{"compound": "tetragonal Tl₄Cs", "space_group": "I4/mmm, No. 139", "method": "r2SCAN", "magnetic moment per formula unit [μB]": 0.00}
{"compound": "montroseite VO₂H", "method": "r2SCAN+U", "total spin moment per formula unit [μB]": 2.0}
{"compound": "1T-ZrTe₂", "method": "r2SCAN+rVV10", "total magnetic moment [μB/formula unit]": 0.00}
{"compound": "cubic UNaK₂Cl₆", "space_group": "Fm3̄m, No. 225", "method": "PBEsol+U", "remark": "another spin order may be lower", "net magnetic moment [μB per formula unit]": 3.0}
{"compound": "tetragonal LiFe₅", "space_group": "P4/mmm, No. 123", "method": "r2SCAN", "remark": "another spin order may be lower", "net magnetic moment per f.u. [Bohr magnetons]": 13.59}
{"compound": "tetragonal InFe₄Gd₇Ge₁₂", "space_group": "P4/m, No. 83", "method": "PBE+U", "remark": "another spin order may be lower", "total magnetic moment [μB/formula unit]": 45.24}
{"compound": "monoclinic AgGeSiTe₄", "space_group": "P2/c, No. 13", "method": "r2SCAN+rVV10", "magnetic moment [μB per formula unit]": 0.00}
{"compound": "trigonal Hf₂Se", "space_group": "P3̄m1, No. 164", "method": "rev-vdW-DF2", "total magnetic moment per formula unit [μB]": 0.00}
{"compound": "NiPd2Zn", "space_group": "Fm-3m", "method": "r2SCAN", "remark": "other calculations of this phase find no net moment", "magnetic moment [μB per formula unit]": 0.87}
{"compound": "rhombohedral Ti₃ScSb₄", "space_group": "R3, No. 146", "method": "r2SCAN+rVV10", "remark": "the magnetic order is undecided", "magnetic moment [μB/formula unit]": 0.00}
{"compound": "Ba4OCl6", "space_group": "P63mc", "method": "r2SCAN+rVV10", "magnetic moment [μB per formula unit]": 0.00}
{"compound": "monoclinic AuMn₅Cl₁₂", "space_group": "C2/m, No. 12", "method": "r2SCAN+U+rVV10", "net magnetic moment [μB/formula unit]": 0.00}
{"compound": "Ba2La2MnO6", "space_group": "I4/mmm", "method": "rSCAN", "remark": "another spin order may be lower", "magnetic moment [μB/formula unit]": 4.40}
{"compound": "tetragonal SnNi₈", "space_group": "I4/mmm, No. 139", "method": "r2SCAN+SOC", "net moment [μB/formula unit]": 3.97}
{"compound": "KLi3Br4", "space_group": "Pmn21", "method": "r2SCAN", "net moment per formula unit [μB]": 0.00}
{"compound": "Ba2AlSi2O7Cl", "space_group": "P4bm", "method": "HSE06", "M_tot [μB per formula unit]": 0.00}
{"compound": "Sr23Ni24GaO72", "space_group": "P1", "method": "PBEsol", "remark": "the magnetic order is undecided", "net moment [μB/formula unit]": 1.00}
{"compound": "orthorhombic CoPbBO₄", "space_group": "Pnma, No. 62", "method": "r2SCAN", "total spin moment [μB/formula unit]": 0.00}
{"compound": "triclinic TaMn₂CoO₆", "space_group": "P1, No. 1", "method": "r2SCANh", "net magnetic moment [μB per formula unit]": 2.0}
{"compound": "orthorhombic AlFe", "space_group": "Cmcm, No. 63", "method": "PBEsol", "remark": "another spin order may be lower", "net magnetic moment per f.u. [Bohr magnetons]": 1.56}
{"compound": "trigonal Sn₄C", "space_group": "P3̄m1, No. 164", "method": "r2SCAN", "remark": "the magnetic order is undecided", "total spin moment per formula unit [μB]": 0.1}
{"compound": "trigonal ScSrLiF₆", "space_group": "P3̄1c, No. 163", "method": "r2SCAN", "net magnetic moment per f.u. [Bohr magnetons]": 0.00}
{"compound": "YIr3Ga2", "space_group": "P6/mmm", "method": "r2SCAN", "total spin moment [μB per formula unit]": 0.00}
{"compound": "triclinic ScAs₃S₆", "space_group": "P1, No. 1", "method": "r2SCAN+rVV10", "total magnetic moment per formula unit [μB]": 0.00}
{"compound": "NbV5C3", "space_group": "C2/m", "method": "r2SCAN", "total spin moment per formula unit [μB]": 0.00}
{"compound": "orthorhombic Fe₃MnCr₄Zr₄", "space_group": "Amm2, No. 38", "method": "r2SCAN", "magnetic moment [μB/formula unit]": 3.32}
{"compound": "tetragonal BiLiO₂", "space_group": "I4mm, No. 107", "method": "r2SCAN", "magnetic moment per formula unit [μB]": 0.00}
{"compound": "tetragonal BiNi₂Mn₂As", "space_group": "I4̄2d, No. 122", "method": "r2SCAN", "net magnetic moment [μB/formula unit]": 8.13}
{"compound": "cubic SmS", "space_group": "Fm3̄m, No. 225", "method": "revPBE", "remark": "other calculations of this phase find no net moment", "total magnetic moment per formula unit [μB]": 5.93}
{"compound": "LaIr2Ge2", "space_group": "I4/mmm", "method": "r2SCAN", "magnetic moment [μB/formula unit]": 0.00}
{"compound": "tetragonal Co₂Ge", "space_group": "P4/nmm, No. 129", "method": "HSE06", "magnetic moment [μB/formula unit]": 3.42}
{"compound": "CeCoSi2", "space_group": "Cmcm", "method": "PBE", "magnetic moment [μB per formula unit]": 0.00}